Computed values

Calculations on H migration by the interstitial mechanism in Y2O3 in Ia-3 (bixbyite, charge -1) with r²SCAN (remark: The lowest form's or the saddle's largest moves, in the smaller cell and then in HSE06, add up to over 0.8 Å, so HSE06's value is less sure) yield a ΔE_m for 3D migration of 1.62 eV.
With r2SCAN shifted to the HSE06 gap, we obtain for cubic Sn₂ClF₃ in P2₁3 a photon energy hν at the 10 per micron onset of direct absorption of 4.68 eV, a direct absorption coefficient at 589 nm of 0.00 per μm and an ideal PCE at 0.5 μm absorber thickness (direct transitions only) of 0.0 %.
Calculations on monoclinic RuNiCo₄ in C2/m with PBEsol (remark: without LO-TO splitting) yield a highest-frequency Γ mode without LO–TO splitting of 451 cm⁻¹.
Calculations on triclinic Cu₇Zn₄Al in P-1 with r²SCAN yield a density of states at the Fermi energy of 0.26 per eV per atom.
Calculations on Im-3m Fe(110) on Im-3m Na(110) with r2SCAN+rVV10 yield an ideal work of separation of 1.61 J/m2, a d_min (film–substrate) of 2.80 Å and a work function of Fe minus that of Na of 2.19 eV.
Calculations on monoclinic LiYI₄ in C2/m with rVV10 (remark: doubtful) yield a m_e* of 0.80 m_0.
With r2SCAN+rVV10, we obtain for Li2Te2O5 in P21/c an average net Bader charge per Li atom of 0.90 e, an average net Bader charge per Te atom of 2.36 e and an average net Bader charge per O atom of -1.31 e.
Calculations on holes in gamma-P3N5 in Imm2 with r2SCAN with spin–orbit coupling yield a thermoelectric power at 300 K and a carrier density of 1e+18 cm⁻³ of 649 μV K⁻¹, a thermoelectric power at 300 K and a carrier density of 1e+19 cm⁻³ of 451 μV K⁻¹, a thermoelectric power at 300 K and a carrier density of 1e+20 cm⁻³ of 256 μV K⁻¹ and a thermoelectric power at 300 K and a carrier density of 1e+21 cm⁻³ of 84 μV K⁻¹.
Calculations on VO(SeO3)·H2O in P-1 with r2SCAN+U+rVV10 yield a C24 of 3.7 GPa, a C25 of 1.9 GPa, a C26 of 31.9 GPa, a C34 of -21.5 GPa, a C35 of -13.5 GPa and a C36 of 5.1 GPa.
With r2SCAN+rVV10, we obtain for the Co(0001)/ZnF₂(110) (rutile structure) interface (remark: this method failed a lab check: a work of adhesion's change between two substrates) an ideal work of separation of 0.80 J/m2, an adhesion energy W_ad (capped at twice the metal's surface energy) of 0.80 J/m2 and a Young–Dupré contact angle of 133 °.
Calculations on a Pnma Sr₂Sn(100)/Fm-3m Cs₂SnCl₆(100) heterostructure with r2SCAN+rVV10 with HSE06 band edges yield a ΔE_v (Sr₂Sn relative to Cs₂SnCl₆) of 2.91 eV and a ΔE_c (Sr₂Sn relative to Cs₂SnCl₆) of -0.49 eV.
Calculations on Ca3Ga4Ge4 in C2/m with r²SCAN yield an unscreened free-electron (Drude) plasma energy of 3.40 eV, a lowest of the three principal unscreened plasma energies of 2.31 eV, an energy of the lowest plasmon mode of 13.83 eV, a fraction of incident sunlight absorbed by an opaque specimen of 48 %, a visible light transmittance of a 10 nm film of 22 % and a hyperbolic window width of 0.00 eV.
With r2SCAN+U, we obtain for AcCrTeO6 in P312 a m_e* of 0.66 m_0.
Calculations on melt-quenched amorphous Ge₃₃Te₃₉Se₂₈ (at.%) with r2SCAN+rVV10 (remark: a learned potential made the glass; its conductivities tend to be high) yield a Cahill-Pohl lower limit to the thermal conductivity at 300 K of 0.27 W/(m·K), a κ_min (Cahill-Pohl, high-T limit) of 0.28 W/(m·K), a speed of sound (longitudinal) of 2.37 km s⁻¹ and a transverse elastic wave velocity of 1.32 km s⁻¹.
Calculations on monoclinic BaPbO₂ in P2₁/c with r²SCAN yield a number of 5p electrons per barium atom in filled states of 5.9, a band center ε_5p − E_VBM of occupied Ba states of -11.82 eV, a number of 6s electrons per lead atom in filled states of 1.6, a band center ε_6s − E_VBM of occupied Pb states of -6.34 eV, a number of 6p electrons per lead atom in filled states of 1.3 and a band center ε_6p − E_VBM of occupied Pb states of -2.60 eV.
Calculations on monoclinic Co₄MnS₈ in C2/m (300 K) with r²SCAN yield a median group velocity v_g of the heat carriers in the direction of maximum thermal conductivity of 2.7 km s⁻¹ and a median phonon scattering time for heat-carrying modes in the direction of best heat conduction of 11 ps.
Calculations on orthorhombic MgVSiO₄(010) in Pnma with r²SCAN yield a specific surface energy of 1.52 J/m2.
Calculations on monoclinic Bi₃SbSe₂Te₄ in Pm with evGW0@r2SCAN yield a calculated energy band gap of 0.54 eV.
With PET-OMat-S (machine-learned potential), we obtain for orthorhombic Ta₃Mo₅ in Imm2 a bulk elastic modulus of 231 GPa.
With HSE06, we obtain for tetragonal LaBiS in P4/nmm a calculated electronic band gap E_g with SOC included of 0.00 eV.
With r2SCAN+rVV10, from the optical spectrum, we obtain for orthorhombic CuAsTe in Pnma (wavelength: 2500, thickness: 10) a conduction-electron plasma energy of 1.85 eV.
Calculations on PuO2Cl2 in Pnma with r2SCAN+U yield a shortest Pu–O bond length of 1.71 Å and a shortest Pu–Cl bond length of 2.74 Å.
With r2SCAN with HSE06 band edges, we obtain for F on S's site in hexagonal Y2O2S in P-3m1 (in the growth that favours it most) a formation energy with the Fermi level at midgap of -0.57 eV.
With r2SCAN with spin–orbit coupling, we obtain for holes in tetragonal Ruddlesden-Popper Sr3Hf2O7 in I4/mmm a thermoelectric power at 600 K and a carrier density of 1e+18 cm⁻³ of 766 μV K⁻¹, a thermoelectric power at 600 K and a carrier density of 1e+19 cm⁻³ of 568 μV K⁻¹, a thermoelectric power at 600 K and a carrier density of 1e+20 cm⁻³ of 372 μV K⁻¹ and a thermoelectric power at 600 K and a carrier density of 1e+21 cm⁻³ of 197 μV K⁻¹.